- Fe3In2 [No. 166]: PBEsol+DMFT electronic heat capacity coefficient γ 118.70 mJ/(mol K²)
- FeCo8 [No. 139], (100) facet, film 7.4 angstroms in thickness: PBEsol+DMFT electronic heat capacity coefficient γ 168.03 mJ/(mol K²)
- Hf3Ru4Sb [No. 166]: PBEsol+DMFT electronic heat capacity coefficient γ 19.136 mJ/(mol K²)
- VAs [I41md]: PBEsol+DMFT electronic heat capacity coefficient γ 0.964 mJ/(mol K²)
- NbWPd2Si2 [No. 11], (010) facet, film 3.7 angstroms in thickness: PBEsol+DMFT electronic heat capacity coefficient γ 11.772 mJ/(mol K²)
- Nb2CN [No. 141]: PBEsol+DMFT electronic heat capacity coefficient γ 4.432 mJ/(mol K²)
- ScRhCuSi2 [No. 22]: PBEsol+DMFT electronic heat capacity coefficient γ 7.730 mJ/(mol K²)
- LaY2Co4Ga2 [No. 12]: PBEsol+DMFT electronic heat capacity coefficient γ 37.251 mJ/(mol K²)
- TaRhPtCu [No. 216]: PBEsol+DMFT electronic heat capacity coefficient γ 7.880 mJ/(mol K²)
- NbW2Si6 [No. 21]: PBEsol+DMFT electronic heat capacity coefficient γ 4.986 mJ/(mol K²)
- YRuSi [No. 62]: PBEsol+DMFT electronic heat capacity coefficient γ 6.174 mJ/(mol K²)
- IrCu [No. 221]: PBEsol+DMFT electronic heat capacity coefficient γ 12.190 mJ/(mol K²)